First-principles data

## Zr2NiZn3 [P63/mmc, #194], (10-10)-oriented surface, 13.2 Å thick
HISS results
remark: doubtful: it includes the strain energy of another functional's geometry
surface formation energy: 1.74 J/m2